crystal, symmetry, system, functional, remark, result, observed
Y7Sc, Fm-3m, -, DFT (r2SCAN), -, incompressibility 38 GPa, -
LaAgAl3, I-4m2, -, DFT (r2SCAN), -, ε_2^inter(0.5 eV) 27; ε_2^inter(0.75 eV) 25; ε_2^inter(1 eV) 26; ε_2^inter(1.25 eV) 27; ε_2^inter(1.5 eV) 28; ε_2^inter(2 eV) 24, -
KIrF6(11-20), R-3m, film 15.2 angstroms in thickness, DFT (r2SCAN), -, surface ionization potential 7.4 eV, -
Ru2OBr8, C2/m, -, hybrid DFT (HSE06), -, theoretical E_g 0.8 eV, -
As2Se3, C2/m, under uniaxial strain of -1% in the [010] direction, HSE06+D3, -, theoretical E_g (direct) 1.172 eV; strain energy 0.699 meV/atom; longitudinal stress in uniaxial tension (+) or compression (−) -0.939 GPa, "unstrained As2Se3 (phase not stated): smallest direct gap = 2.2 eV (single crystal, optical absorption and photoconduction)"
InAl7N8, Cm, holes, HSE06 with spin–orbit coupling, -, Seebeck coefficient α for a doping density of 1e+18/cm³ at 300 K 656 μV/K; Seebeck coefficient α for a doping density of 1e+19/cm³ at 300 K 460 μV/K; Seebeck coefficient α for a doping density of 1e+20/cm³ at 300 K 273 μV/K; Seebeck coefficient α for a doping density of 1e+21/cm³ at 300 K 130 μV/K, -
VZn3, P6_3/mmc, -, SCAN+rVV10, -, theoretical E_g 0.0 eV, -
BaAlSi, P6_3/mmc, -, DFT (r2SCAN), -, Fermi-level DOS projected onto Ba 5d orbitals (per eV per Ba atom) 0.77; Fermi-level DOS projected onto Al 3p orbitals (per eV per Al atom) 0.33; Fermi-level DOS projected onto Si 3p orbitals (per eV per Si atom) 0.17, -
MoRu4Co3, Cmm2, -, PET-OMat-S (machine-learned potential), without LO-TO splitting, highest phonon wavenumber at q = 0 (without LO–TO splitting) 261 1/cm, -
rhombohedral InSe(0001)/trigonal CaZn2As2(0001) interface, -, -, r2SCAN+rVV10 with HSE06 band edges, -, VBM of the film relative to the substrate -1.37 eV; CBM of the film relative to the substrate -1.46 eV, -
NaAg2Cl4, Imma, -, r2SCAN+rVV10, -, principal component of the electric field gradient at the sodium site -0.44 ×10²¹ V/m²; Na quadrupolar asymmetry parameter η_Q 1; abs(C_Q) for Na 1.12 MHz; highest ν_NQR(Na) 0.643 MHz, -
CdAs2, P41212, -, r2SCAN+rVV10, -, lattice vibrational free energy at 50 K 27 meV/atom; lattice vibrational free energy at 100 K 21 meV/atom; lattice vibrational free energy at 200 K -3 meV/atom; lattice vibrational free energy at 298 K -38 meV/atom; lattice vibrational free energy at 600 K -187 meV/atom; lattice vibrational free energy at 1000 K -446 meV/atom, -
Ta6W5Al, Immm, -, DFT (r2SCAN), -, ε_2^inter(0.5 eV) 73; ε_2^inter(0.75 eV) 50; ε_2^inter(1 eV) 38; ε_2^inter(1.25 eV) 37; ε_2^inter(1.5 eV) 34; ε_2^inter(2 eV) 26, -
Zr5C4O, R-3m, -, DFT (r2SCAN), -, total magnetic moment per atom 0.0 μB/atom, -
PbZrO4, I4_1md, -, DFT (r2SCAN), -, lattice vibrational free energy at 50 K 59 meV/atom; lattice vibrational free energy at 100 K 57 meV/atom; lattice vibrational free energy at 200 K 46 meV/atom; lattice vibrational free energy at 298 K 28 meV/atom; lattice vibrational free energy at 600 K -67 meV/atom; lattice vibrational free energy at 1000 K -249 meV/atom, -
MgCdZnTe3, Cm, -, PET-OMAD-S (machine-learned potential), -, "lowest optical-branch frequency at the BZ center (negative for an imaginary mode) 40.88 1/cm; lattice thermal conductivity at 300 K, averaged over x, y and z 5.206 W/(m K); average lattice thermal conductivity of the isotopically pure crystal at 300 K 5.314 W/(m K)", -
CaNi2F6, P-31m, -, r2SCAN+U, without LO-TO splitting, highest phonon wavenumber at q = 0 (without LO–TO splitting) 473 1/cm, -
PtSnSe, P2_13, -, r2SCAN+rVV10, -, average volume per atom 21 Å3/atom, -
SrIn(PO4)2, C2/m, -, DFT (r2SCAN), -, incompressibility 61 GPa, -
BaPb2GeCl8, P2/m, -, r2SCAN+rVV10, -, average volume per atom 28 Å3/atom, -
Pt3Zn2Sn, P-3m1, -, AM05, doubtful: it includes the strain energy of another functional's geometry, formation energy -0.4 eV/atom, -
Ti4TaC4, I4/m, -, DFT (r2SCAN), -, surface energy γ of the lowest-energy face in its most stable termination at the carbon-rich limit 1.85 J m-2; work function of the most stable termination of the lowest-energy surface in the C-rich limit 3.89 eV, -
AgCoSe2, R-3m, -, r2SCAN shifted to the HSE06 gap, -, theoretical absorption threshold measured from the band-gap energy 1.44 eV; photon energy hν at the 10 per micron onset of direct absorption 2.11 eV; 589 nm absorption coefficient due to k-conserving transitions 9.5 per μm; ideal solar cell efficiency for a 0.5 μm thick absorber with direct absorption only 3.5 %, -
ZrCr2 contact to diamond(110), -, -, r2SCAN with HSE06 band edges, this method failed its lab check, φ_Bn 4.00 eV; φ_Bp 1.30 eV, -
La4Pd3Ge, Pmm2, -, DFT (r2SCAN), -, ⟨V_Bader⟩(La) 23.9 Å^3; ⟨V_Bader⟩(Pd) 28.2 Å^3; ⟨V_Bader⟩(Ge) 29.0 Å^3, -
Pb2TmSbO6, C2/c, -, DFT (r2SCAN), 4f levels left out, formation energy relative to the convex hull 18 meV/atom; ρ 9.41 g/cm³; ΔH_f (incl. SOC) -2.049 eV/atom, -
SrSiO3, Pm-3m, under uniaxial strain of -1.6% in the [110] direction, RS-DDH, -, theoretical E_g 5.5 eV, -
MgTa2N3, P6_3/mcm, -, DFT (r2SCAN), -, ρ 11.60 g/cm³; atomization energy per atom 6.74 eV/atom; DOS at E_F 0.004 per eV per atom, -
Cu4Zn5, I4/mmm, +1% biaxial strain in the (001) plane, DFT (r2SCAN), -, a 8.229 Å; c-axis length 3.385 Å; ρ 8.419 g/cm³; mean nearest-neighbour distance 2.550 Å; shortest bond length from Zn to its first coordination sphere 2.547 Å; distance from Zn to its farthest first-shell neighbor 2.849 Å, -
Zr2Mn3Ga, P63/mmc, -, DFT (r2SCAN), -, electronic DOS at the Fermi energy 0.75 per eV per atom, -
Ba3Ta2O8, R-3m, -, G0W0 with spin-orbit coupling, -, theoretical E_g 6.7 eV, -
Zr2Ni2Pd, P4/mbm, -, DFT (r2SCAN), -, average volume per atom 16 Å3/atom, -